Computed values

Within DFT (r2SCAN), B2 nickel monoaluminide is found to have a total magnetic moment of 0.00 μB/formula unit. NaMnAsO4 in R-3 was studied in r²SCAN+U, where its total magnetic moment equals 0.00 μB/formula unit. Within DFT (r2SCAN), UPS in P4/nmm (remark: the magnetic order is undecided) is found to have a total magnetic moment of 2.56 μB/formula unit. ScMn₆AlGe₅ in P6̄m2 was studied in DFT (r2SCAN), where its total magnetic moment equals 0.00 μB/formula unit.